First-principles data

Calculations on Cd$_3$Se$_2$Te in P3m1, No. 156 with PET-OMat-S (machine-learned potential) yield a ΔE$_f$ of -0.56 eV per atom.
Calculations on Ca4AuZn in P4/mmm with SG4 yield a mean atomic volume of 29.0 Å³/atom.
Calculations on melt-quenched amorphous nickel-cobalt-aluminum-phosphorus (32 at.% Ni, 28 at.% Co, 18 at.% Al and 22 at.% P) with r2SCAN meta-GGA (remark: a learned potential made the glass) yield a mass density of 6.828 g cm⁻³, a mean number of nearest neighbours of 11.6, an avg. bond length of 2.502 Å and a formation energy E$_f$ of -0.365 eV per atom.
With HSE06+D3(BJ), we obtain for 1T-tantalum(IV) sulfide (uniaxially strained by +1% along [11$\bar{2}$0]) a near-Fermi-level density of states (DOS, window half-width ≈ 0.2 eV) of 0.404 states/eV per atom and a ⟨v$_F$⟩ of 6.571 10⁵ m/s.
Calculations on Fe2NiAs in I4/mmm with HSE06 hybrid DFT yield a magnetic moment of 1.54 μB/atom.
Calculations on lead substituting for bismuth (PbBi) in emplectite CuBiS$_2$ with r2SCAN+rVV10 with HSE06 band edges yield a (1-/0) thermodynamic transition level above the valence band edge of 0.06 eV and a (1-/0) thermodynamic transition level below the conduction band edge of 1.24 eV.
Calculations on Mg$_2$PbSnSe$_2$Te$_2$ in P3m1, No. 156 ((2+2) SL) with GLLB-SC (remark: doubtful) yield an electron effective mass m* of 0.43 m_e.
Calculations on monoclinic As$_2$Te$_3$(001) on top of monoclinic Bi$_2$Se$_3$O$_{10}$(100) with r2SCAN+rVV10 yield a work of separation per unit area of 0.184 J m⁻², a shortest interatomic distance across the interface of 3.15 Å and an interface dipole of -0.147 eV.
With PBEsol+DMFT, we obtain for Pd$_5$Co in R32, No. 155 ((0001)-plane biaxial strain: -3%, cell clamped out of plane) a maximum dynamically screened moment of a d shell in the paramagnetic state of 1.869 μB and an instantaneous d-shell moment (maximum over sites) of 2.017 μB.
Calculations on Al$_2$Au$_2$C$_3$ in R3m, No. 160 (under an applied pressure of 3 GPa) with DFT (PBEsol) (remark: doubtful: the average over energy may be far from the value at the Fermi level itself, and can even change the other way) yield a near-Fermi-level density of states (DOS, window half-width ≈ 0.2 eV) of 0.415 states/eV per atom.
Calculations on NiAg$_2$Rb$_3$F$_9$ in P$\bar{3}$m1, No. 164 with r2SCAN+U yield a C11 of 108 GPa, a C12 of 51.8 GPa, a C13 of 56.8 GPa, a C33 of 102 GPa, a C44 of 33.2 GPa and a C14 of -7.4 GPa.
Calculations on Pt substituting for Si in FeSi2 in P4/mmm (1 in 16) with r2SCAN meta-GGA yield a substitution energy E$_{sub}$ of 0.12 eV.
With HSE06 hybrid DFT, we obtain for CuCeRb$_2$F$_8$ in P$\bar{1}$, No. 2 a maximum magnitude of the atomic-sphere moment μ(Cu) of 0.80 μB.
Calculations on TiMg$_3$SrN$_4$ in I4$_1$/a, No. 88 with r2SCAN meta-GGA yield an electric field gradient V$_{zz}$ at Sr of 5.03 ×10²¹ V/m², an asymmetry parameter of the electric field gradient at Sr of 0.35, a magnitude of C$_Q$(Sr) of 37.1 MHz, a highest-frequency Sr NQR line of 6.12 MHz, an electric field gradient V$_{zz}$ at Ti of 4.80 ×10²¹ V/m² and an asymmetry parameter of the electric field gradient at Ti of 0.65.
With r2SCAN with HSE06 band edges, we obtain for interstitial tantalum (Ta$_{\mathrm{i}}$) in wolframite indium tantalate (optimal growth conditions for forming the defect) (remark: further charges may be stable) an E$_f$(q = +5, E$_F$ = E$_{VBM}$) of -11.93 eV, an E$_f$(q = +4, E$_F$ = E$_{VBM}$) of -8.77 eV, an E$_f$(q = +3, E$_F$ = E$_{VBM}$) of -5.71 eV, an E$_f$(q = +1, E$_F$ = E$_{VBM}$) of 2.23 eV and an E$_f$(q = 0, E$_F$ = E$_{VBM}$) of 6.69 eV.
Calculations on Na2O2·8H2O in C2/c with r2SCAN+rVV10 yield an energy above the convex hull of 16 meV/atom, a cohesive energy per atom of 3.56 eV per atom and a ρ of 1.68 g cm⁻³.
With r2SCAN meta-GGA, we obtain for Zn$_2$Ni$_2$Mg in P4/mbm, No. 127 an imaginary part of the interband dielectric function at 3 eV of 12 and an imaginary part of the interband dielectric function at 5 eV of 6.9.
With r2SCAN with HSE06 band edges, we obtain for Al vacancy in Al4SiC4 in P63mc (site 2b at 1/3 2/3 0.3) (remark: further charges may be stable) a (3-/2-) thermodynamic transition level above the valence band edge of 1.12 eV and a (3-/2-) thermodynamic transition level below the conduction band edge of 0.82 eV.
With r2SCAN+rVV10, we obtain for the Rh(001)/Sr-terminated orthorhombic perovskite-structured SrZrO$_3$(101) interface an interfacial spacing d of 2.27 Å.
With MACE-MPA-0 (machine-learned potential), we obtain for Zn$_3$Mg$_2$SSe$_4$ in Cm, No. 8 a bulk modulus B$_0$ of 53 GPa.
With r2SCAN+rVV10 with HSE06 band edges, we obtain for magnesium on the silver site (MgAg) in InMg$_2$AgSe$_4$ in I$\bar{4}$2m, No. 121 (optimal growth conditions for forming the defect) a defect formation enthalpy with the Fermi energy at midgap of 0.02 eV.
Calculations on In$_2$HgTe$_3$Se in P1, No. 1 with r2SCAN+rVV10 yield a Hg 5d orbital occupancy per atom of 10, a centroid of the occupied Hg 5d PDOS (E$_{VBM}$ = 0) of -6.74 eV, an In 5s orbital occupancy per atom of 1.1, a centroid of the occupied In 5s PDOS (E$_{VBM}$ = 0) of -5.93 eV, an In 5p orbital occupancy per atom of 1.7 and a Te 5s orbital occupancy per atom of 1.8.
With r2SCAN meta-GGA, we obtain for La2Pd4SnSi3 in P-4m2 an optical reflectivity R at 450 nm of 43 %, an optical reflectivity R at 550 nm of 52 %, an optical reflectivity R at 633 nm of 52 % and an optical reflectivity R at 650 nm of 53 %.
With HSE06 hybrid DFT, we obtain for GaK$_2$RbAs$_2$ in Ibam, No. 72 a calculated band-gap energy of 1.08 eV.
With r2SCAN meta-GGA, we obtain for TaSi in Pnma, No. 62 a mean atomic volume of 15.1 Å³/atom.
With HSE06 hybrid DFT, we obtain for Mg$_3$TeSe$_2$ in Cmcm, No. 63 (carriers: holes) a minimum effective mass of holes over all directions at the HSE06 level of 0.57 m_e, a HSE06-calculated hole mass m$_h$ along the highest-mass direction of 2.24 m_e, an assured HSE06 hole DOS effective mass of 1.23 m_e, a hole Fermi surface complexity factor (HSE06) of 1.4, an assured hole complexity factor calculated with the HSE06 hybrid functional of 1.4 and a smallest HSE06 direct gap between the top two valence bands near the band edge of 0.04 eV.
With r2SCAN meta-GGA, we obtain for PtSrP$_2$O$_7$ in Imma, No. 74 a r2SCAN-calculated gap in the absence of spin-orbit effects of 0.98 eV.
With r2SCAN meta-GGA, we obtain for CdRh$_2$Sr$_2$ in Immm, No. 71 an electric field gradient V$_{zz}$ at Cd of 16.8 ×10²¹ V/m² and an asymmetry parameter of the electric field gradient at Cd of 0.58.
With r2SCAN meta-GGA, we obtain for CdHgCs$_2$F$_6$ in Fm$\bar{3}$m, No. 225 a calculated smallest direct band-gap energy E$_g$,dir of 2.45 eV and a calculated band gap with SOC of 2.38 eV.
With r2SCAN meta-GGA, we obtain for Zn$_2$Na$_2$O$_3$ in P4$_3$2$_1$2, No. 96 a C11 of 130 GPa, a C12 of 64.2 GPa, a C13 of 69.0 GPa, a C33 of 119 GPa, a C44 of 38.3 GPa and a C66 of 30.3 GPa.
With HSE06 hybrid DFT, we obtain for tantalum substituting for tungsten (TaW) in tungsten oxide tetrafluoride in I4, No. 79 a (1-/0) thermodynamic transition level above the valence band edge of 2.62 eV and a (1-/0) thermodynamic transition level below the conduction band edge of 3.66 eV.
With r2SCAN + spin-orbit coupling, we obtain for hole transport in Cu$_2$AgSbS$_4$ in I$\bar{4}$2m, No. 121 (remark: The undoped crystal's own electrons and holes change the coefficient by 10 μV/K or more up to 10¹⁹ per cm³ at 300 K, up to 10²⁰ at 600 K and up to 10²⁰ at 900 K, and the second set's often at heavier doping and lower temperature too. Those values, of which some even have their sign reversed, hang on the gap, and on giving electrons and holes the same relaxation time. r2SCAN usually makes a gap too narrow. HSE06 gives these bands a gap of 0.72 eV) a thermopower S with 1e+18 carriers/cm³ at 300 K of -19 μV K⁻¹, a thermopower S with 1e+19 carriers/cm³ at 300 K of 198 μV K⁻¹, a thermopower S with 1e+20 carriers/cm³ at 300 K of 162 μV K⁻¹ and a thermopower S with 1e+21 carriers/cm³ at 300 K of 66 μV K⁻¹.